Simulation summary

* ThPbS<sub>3</sub> (thorium lead sulfide) (space group No. 11): r2SCAN meta-GGA volume of the unit cell 258.2 Å³, number of atoms in the cell 10, volume per atom 25.82 Å³
* TlCd<sub>2</sub>InO<sub>2</sub>(OH)<sub>4</sub>F<sub>2</sub> (space group No. 1): HSE06+D3 cell volume V 174.1 Å³, number of atoms in the cell 16, volume per atom 10.88 Å³
* Li2ZrF6 (space group P-31m): DFT-LDA volume of the unit cell 93.20 Å³, number of atoms in the cell 9
* Ba4V2O7 (space group P21/c): PBE+U unit-cell volume (Z = 2) 450.6 Å³, volume per atom 17.33 Å³
* Ti4CN3 (space group Pmmm): HSE06 hybrid DFT volume of the unit cell (Z = 1) 75.70 Å³
* Hf<sub>4</sub>O<sub>4</sub>TeS<sub>3</sub> (space group No. 25): rev-vdW-DF2 conventional cell volume (12 atoms) 171.9 Å³, volume per atom 14.32 Å³
* Co<sub>2</sub>TiSi (cobalt titanium silicide) (space group No. 194): r2SCAN meta-GGA conventional cell volume (Z = 2) 99.04 Å³
* Mg2Cd3HgS6 (space group P3m1): r2SCAN meta-GGA unit cell volume (12 atoms) 294.9 Å³